Calculated properties

tetragonal CaTa2O6 (space group P4/mmm, no. 123) / GAM / unit cell volume: 123.1 Å³ / number of atoms in the cell: 9 / volume per atom: 13.68 Å³
tetragonal Fe6Ir2GaGe3 (space group I-4m2, no. 119) / r2SCAN / unit cell volume: 308.2 Å³ / number of atoms in the cell: 24
NiZnSe2 (space group R-3m) / PBEsol / volume of the unit cell (hexagonal axes): 197.6 Å³ / number of formula units Z: 3 / volume per atom: 16.46 Å³
tetragonal VAu (space group P4/nmm, no. 129) / HSE06 / unit-cell volume: 61.88 Å³ / number of atoms in the cell: 4